Computed values

1. ZnCu2GeTeS3 in No. 1, temperature: 600, bands: hse06, carriers: electrons, doping: 19: derived from AMSET without the carriers' screening of phonons (r2SCAN's bands fitted to HSE06's, with spin-orbit coupling), and from the phonons' Boltzmann equation (r2SCAN) maximum n-type thermoelectric figure of merit at 600 K (κL scaled from 300 K) 0.23